Hg3SeS2 (Cc, no. 9)
functional: r2SCAN+rVV10
C44: 11.2 GPa
C55: 11.1 GPa
C66: 15.8 GPa
C15: 6.4 GPa
C25: -6.3 GPa
C35: -0.2 GPa

RbF4 (P1, no. 1)
functional: r2SCAN
C44: 5.6 GPa
C55: 9.8 GPa
C66: 7.9 GPa
C14: 0.0 GPa
C15: -2.8 GPa
C16: 1.4 GPa

PdY3O (Cmcm, no. 63)
functional: r2SCAN
C44: 18.2 GPa
C55: 57.0 GPa
C66: 43.8 GPa

Mn2ErSi2 (I4/mmm, no. 139)
functional: r2SCAN
C11: 216 GPa
C12: 112 GPa
C13: 76.1 GPa
C33: 235 GPa
C44: 106 GPa
C66: 123 GPa

Pt5BaGe2 (Immm, no. 71)
functional: r2SCAN
C44: 41.3 GPa
C55: 74.6 GPa
C66: 49.7 GPa

SrMgSi2P4 (I-4)
functional: r2SCAN
C11: 143 GPa
C12: 56.5 GPa
C13: 46.2 GPa
C33: 51.2 GPa
C44: 36.2 GPa
C66: 21.7 GPa

Na2CoU2(C2O4)6·4H2O (P-1)
functional: r2SCAN+U
C24: 3.4 GPa
C25: -1.1 GPa
C26: -6.9 GPa
C34: -1.2 GPa
C35: -3.3 GPa
C36: -8.0 GPa

Nb3O7F (Cm, no. 8)
functional: r2SCAN
C44: 58.7 GPa
C55: 59.0 GPa
C66: 108 GPa
C15: -1.9 GPa
C25: 2.5 GPa
C35: -1.0 GPa

MoLuO4Br (P-1, no. 2)
functional: r2SCAN
C24: 5.6 GPa
C25: -3.2 GPa
C26: 1.4 GPa
C34: 3.1 GPa
C35: 3.4 GPa
C36: 1.6 GPa

TaZrS4 (P2/m, no. 10)
functional: r2SCAN+rVV10
C46: -4.9 GPa

SnInSr4N2 (Amm2, no. 38)
functional: r2SCAN+rVV10
C44: 21.8 GPa
C55: 38.1 GPa
C66: 27.2 GPa

Bi4Sc2Ba3 (C2/m, no. 12)
functional: r2SCAN+rVV10
C46: 4.1 GPa